compound; space group; method; remark; result
Fe2 O9 Sn1 Sr3; P-3m1, #164; HSE06; -; "unit cell volume (Z = 1) 179.8 Å³; volume per atom 11.99 Å³"
Ca1 Nb2 O6 Sr1; Fm-3m, #225; MACE-MPA-0 (machine-learned potential); -; "unit cell volume 534.7 Å³; number of formula units Z 4"
Au4 La3 Si4; P-4m2, #115; r2SCAN; -; "unit cell volume 237.9 Å³; number of atoms in the cell 11; volume per atom 21.63 Å³"
Al2 As4 Ra2 Sr1; C2/m, #12; N12; -; "unit cell volume 508.5 Å³; number of atoms in the cell 18; volume per atom 28.25 Å³"
CoNiTi2O6; R3; PET-OMat-S (machine-learned potential); not the ground state; "unit cell volume (hexagonal axes, Z = 3) 314.0 Å³; volume per atom 10.47 Å³"
As1 Mn2 Na2 P1; P4mm, #99; MACE-MPA-0 (machine-learned potential); not the ground state; "unit cell volume 108.5 Å³; number of formula units Z 1"
Mn1 Mo2 O7; P63/m, #176; r2SCAN+U; -; "unit cell volume (Z = 2) 391.8 Å³; volume per atom 19.59 Å³"
GaAlN2; R-3m; PBEsol; -; "unit cell volume (hexagonal axes) 106.3 Å³; number of atoms in the cell 12; volume per atom 8.861 Å³"
hexagonal ReB2; -; PBEsol; -; "unit cell volume 53.95 Å³; number of formula units Z 2; volume per atom 8.991 Å³"
B7 Mg1; Imma, #74; r2SCAN; -; "unit cell volume 503.7 Å³; number of formula units Z 8"
As2 Cu1 In3 Se2; P-4m2, #115; r2SCAN+rVV10; -; unit cell volume (8 atoms) 209.3 Å³
Mg4 O13 S3; P-43m, #215; r2SCAN; -; "unit cell volume 473.4 Å³; number of atoms in the cell 20"
Ge3N4; I-43d; r2SCAN+D3(BJ)-ATM; -; "unit cell volume 313.3 Å³; number of formula units Z 4"
Cd3 Mg1 Te4; P21/m, #11; PBEsol; -; "unit cell volume 429.0 Å³; number of formula units Z 2"
VSe; Pnma; r2SCAN; -; unit cell volume (8 atoms) 127.5 Å³
Mg2ZrPt4Ge; P4/mmm; r2SCAN; -; "unit cell volume 130.1 Å³; number of atoms in the cell 8"